Calculated properties

At the PET-OMat-S (machine-learned potential) level, Al2SbP (P-4m2) shows an E_mix (ref. AlP and AlSb, both F-43m) of 66.34 meV per atom.
At the HSE06 level, Al4SbP3 (P-43m) (remark: doubtful: it includes the strain energy of another functional's geometry) shows an E_mix (ref. AlP and AlSb, both F-43m) of 62.69 meV per atom.